Computed values

## L12-ordered AuNi3, cell parameters taken from AuCu3
hybrid DFT (HSE06) results
lowest q = 0 optical phonon frequency ν_opt (minus sign if imaginary): 124.0 cm^-1

## FeHfCl6 (space group C2/c)
r2SCAN+U+rVV10 results
mh* (∥ a): 6.8 m_0